Calculated properties

At the DFT-r2SCAN level, Hg3MgSSe3 (space group Pm, No. 6) shows a unit cell volume of 222.1 Å³, a number of formula units Z of 1 and a volume per atom of 27.76 Å³. At the DFT-PBEsol level, Sn3As2 (space group Pn-3m, No. 224) shows a unit cell volume (Z = 2) of 298.1 Å³. At the DFT-r2SCAN level, La3Cu2Au4 (space group C2/m) shows a unit cell volume (Z = 2) of 417.6 Å³ and a volume per atom of 23.20 Å³. At the r2SCAN+rVV10 level, Sb4As2Te3 (space group C2/m) shows a unit cell volume of 525.4 Å³ and a number of formula units Z of 2. According to MACE-MPA-0+D3(BJ) (machine-learned potential), Sc2GaAlO6 (space group R3, No. 146) has a unit cell volume (hexagonal axes) of 308.5 Å³ and a number of formula units Z of 3. According to DFT-PBEsol, T′-La2CuO4 (space group I4/mmm, No. 139) has a unit cell volume (14 atoms) of 196.1 Å³ and a volume per atom of 14.01 Å³. According to MACE-MPA-0 (machine-learned potential), Ba2TiSnO6 (space group Fm-3m, No. 225) has a unit cell volume of 550.7 Å³, a number of formula units Z of 4 and a volume per atom of 13.77 Å³. According to DFT-r2SCAN, ScZr2TlC2S2 (space group R-3m) has a unit cell volume (hexagonal axes, Z = 3) of 416.6 Å³. At the DFT-r2SCAN level, BeSiP2 (space group Pna21, No. 33) shows a unit cell volume (16 atoms) of 267.2 Å³. According to DFT-PBEsol, rocksalt KI has a unit cell volume (Z = 4) of 345.1 Å³. At the DFT-r2SCAN level, Pr2ZnAl (space group P4/mmm, No. 123) shows a unit cell volume (Z = 1) of 104.3 Å³ and a volume per atom of 26.08 Å³. At the rVV10 level, BiGeTe3 (space group P-31m) shows a unit cell volume (Z = 2) of 351.2 Å³. At the DFT-r2SCAN level, ZrPdAuAl (space group Imm2, No. 44) shows a unit cell volume (Z = 2) of 138.3 Å³. At the DFT (LDA) level, CsBiGeS4 (space group P21/c, No. 14) shows a unit cell volume of 746.5 Å³, a number of formula units Z of 4 and a volume per atom of 26.66 Å³. According to PET-OMat-S (machine-learned potential), Ta3TiMn8Al4 (space group Pm-3m, No. 221) has a unit cell volume of 213.1 Å³ and a number of atoms in the cell of 16. At the DFT-r2SCAN level, ZrPtNi3Pd (space group Cc) shows a unit cell volume of 325.4 Å³ and a number of formula units Z of 4.